First-principles data

According to DFT (PBEsol), orthorhombic AlGaTa<sub>2</sub> (Pmmm) has a unit cell volume (4 atoms) of 65.16 Å³.